Computed values

HSE06 gives S substituting for O in a-Hf2Si2N2O5 (site average) (remark: this method failed its lab check in oxides; a learned potential made the glass; only 3 of 6 sites gave a value) an effective Hubbard U in charge state +1 of -0.90 eV.